First-principles data

We ran PBEsol+DMFT on Ti4Al3 in P6/mmm and found that its Sommerfeld coefficient γ is 10.920 mJ/(mol K²).
We ran PBEsol+DMFT on Nb2Pd in Fmmm and found that its Sommerfeld coefficient γ is 5.298 mJ/(mol K²).